First-principles data

At the r2SCAN+U level, monoclinic CaCuAs<sub>2</sub>O<sub>7</sub> [P2<sub>1</sub>/c, No. 14] shows a ΔE<sub>hull</sub> of 8 meV per atom and a crystallographic density D<sub>x</sub> of 4.30 g cm⁻³.
According to r2SCAN, triclinic Na<sub>3</sub>Mn<sub>2</sub>InS<sub>6</sub> [P-1, No. 2] has a ΔE<sub>hull</sub> of 27 meV per atom, an atomization energy per atom of 3.59 eV per atom and a crystallographic density D<sub>x</sub> of 3.44 g cm⁻³.
According to r2SCAN+U+rVV10, triclinic VSe<sub>2</sub>F<sub>5</sub> [P-1, No. 2] has a ΔE<sub>hull</sub> of 81 meV per atom and a crystallographic density D<sub>x</sub> of 4.00 g cm⁻³.
At the r2SCAN+rVV10 level, NaAcS2 [I41/amd] shows a ΔE<sub>hull</sub> of 0.0 meV per atom, an atomization energy per atom of 4.89 eV per atom, a crystallographic density D<sub>x</sub> of 4.79 g cm⁻³ and a heat of formation with spin-orbit effects included of -2.108 eV per atom.
At the r2SCAN level, LaAgMo2O8 [I-4] shows a ΔE<sub>hull</sub> of 0.0 meV per atom, an atomization energy per atom of 5.75 eV per atom and a crystallographic density D<sub>x</sub> of 5.63 g cm⁻³.
According to r2SCAN+rVV10, SrSnOTe [Pbcm] has a ΔE<sub>hull</sub> of 131 meV per atom, an atomization energy per atom of 4.36 eV per atom, a crystallographic density D<sub>x</sub> of 5.27 g cm⁻³ and a heat of formation with spin-orbit effects included of -1.659 eV per atom.
At the r2SCAN level, tetragonal ordered Mg<sub>0.5</sub>Cd<sub>0.5</sub>S [P4/mmm, No. 123] shows a ΔE<sub>hull</sub> of 69 meV per atom, an atomization energy per atom of 3.35 eV per atom and a crystallographic density D<sub>x</sub> of 4.36 g cm⁻³.
At the r2SCAN+rVV10 level, monoclinic Cu(NH<sub>3</sub>)<sub>2</sub>CO<sub>3</sub> [P2<sub>1</sub>/c, No. 14] shows a ΔE<sub>hull</sub> of 44 meV per atom, an atomization energy per atom of 4.13 eV per atom and a crystallographic density D<sub>x</sub> of 2.49 g cm⁻³.
At the r2SCAN+rVV10 level, triclinic C<sub>17</sub>H<sub>17</sub>BrO<sub>3</sub> [P-1, No. 2] shows a ΔE<sub>hull</sub> of 198 meV per atom, an atomization energy per atom of 4.93 eV per atom and a crystallographic density D<sub>x</sub> of 1.65 g cm⁻³.
At the r2SCAN+rVV10 level, C18H6Ca3O12 [R-3] shows a ΔE<sub>hull</sub> of 171 meV per atom, an atomization energy per atom of 6.00 eV per atom and a crystallographic density D<sub>x</sub> of 2.02 g cm⁻³.
When Ba2SiS4 (orthorhombic, Pnma) is measured, the density is 3.93 g/cm³ (X-ray density). At the r2SCAN+rVV10 level, monoclinic Ba<sub>2</sub>SiS<sub>4</sub> [P2<sub>1</sub>/m, No. 11] shows a ΔE<sub>hull</sub> of 0.0 meV per atom, an atomization energy per atom of 5.00 eV per atom and a crystallographic density D<sub>x</sub> of 3.84 g cm⁻³.
In the lab, SrO2 (tetragonal, I4/mmm) shows a density of 4.78 g/cm³ (298 K). According to r2SCAN, tetragonal SrO<sub>2</sub> [P4<sub>2</sub>/mnm, No. 136] has a ΔE<sub>hull</sub> of 84 meV per atom, an atomization energy per atom of 4.51 eV per atom and a crystallographic density D<sub>x</sub> of 4.34 g cm⁻³.
According to r2SCAN+U, rhombohedral Li<sub>8</sub>NpO<sub>6</sub> [R-3, No. 148] has a ΔE<sub>hull</sub> of 11 meV per atom and a crystallographic density D<sub>x</sub> of 4.45 g cm⁻³.
At the r2SCAN+U level, trigonal CaMgVF<sub>6</sub> [P-31c, No. 163] shows a ΔE<sub>hull</sub> of 31 meV per atom and a crystallographic density D<sub>x</sub> of 3.25 g cm⁻³.
Measurements on Y2S3 (P21/m) find a cohesive energy of 5.91 eV per atom (heats of formation) and a density of 3.82 g/cm³. According to r2SCAN, Y2S3 [Pnma] has a ΔE<sub>hull</sub> of 17 meV per atom, an atomization energy per atom of 5.81 eV per atom and a crystallographic density D<sub>x</sub> of 4.20 g cm⁻³.
At the r2SCAN level, Ta2O3(SeO3)2 [P21/c] shows a ΔE<sub>hull</sub> of 0.0 meV per atom, an atomization energy per atom of 5.62 eV per atom, a crystallographic density D<sub>x</sub> of 5.85 g cm⁻³ and a heat of formation with spin-orbit effects included of -2.031 eV per atom.